Computed values

| Formula | Space group | Case | Theory | Result |
|---|---|---|---|---|
| Co-Be compound CoBe5 | F-43m, No. 216 | (100) surface, top layer a half layer of Be, then 2 Be | DFT-r2SCAN | outer atoms move out from slab middle (Be) -0.45 Å |
| Sr2AgZn7 | P-4m2 | (112) surface, ending in 2 Zn over Sr2AgZn3 | DFT-r2SCAN | outer atoms move out from slab middle (Zn) -0.21 Å |
| NbO2 (niobium oxide) | P21/c, No. 14 | (100) surface, top layer O, then Nb | DFT-r2SCAN | outer atoms move out from slab middle (O) -0.11 Å |
| GaTi8N4 | I4/m | (310) surface, ending in Ti over Ti | DFT-r2SCAN | outer atoms move out from slab middle (Ti) -0.07 Å |
| Ni-Pd compound NiPd3 | P4/mmm, No. 123 | (100) surface, top layer a half layer of Pd, then NiPd | DFT-r2SCAN | outer atoms move out from slab middle (Pd) -0.10 Å |
| Heusler Ni2NbAl | - | (100) surface, top layer a half layer of Ni, then NbAl | DFT-r2SCAN | outer atoms move out from slab middle (Ni) -0.25 Å |
| Sr2W2N5 | C2/m | (001) surface, ending in N over Sr | DFT-r2SCAN | outer atoms move out from slab middle (N) -0.12 Å |
| CaYCu4Si4 (calcium yttrium copper silicide) | P4/mmm, No. 123 | (103) surface, top layer 2 Cu, then 2 Si | DFT-r2SCAN | outer atoms move out from slab middle (Cu) -0.34 Å |
| KHgSbS3 | C2/c, No. 15 | (111) surface, top layer S, then Hg | r2SCAN+rVV10 | outer atoms move out from slab middle (S) 0.06 Å |
| CdAl4P4Se | R3m, No. 160 | (11-20) surface, top layer CdAl4P4Se, then CdAl4P4Se | DFT-r2SCAN | outer atoms move out from slab middle (P) 0.10 Å; outer atoms move out from slab middle (Se) 0.59 Å; outer atoms move out from slab middle (Cd) -0.07 Å |
| MnP-type NiSi | Pnma, No. 62 | (011) surface, top layer Si, then Ni | DFT-r2SCAN | outer atoms move out from slab middle (Si) -0.14 Å |
| Ba2PtHfO6 | Fm-3m | (111) surface, ending in half a plane of Pt over BaO3 | DFT-r2SCAN | outer atoms move out from slab middle (Pt) -0.66 Å |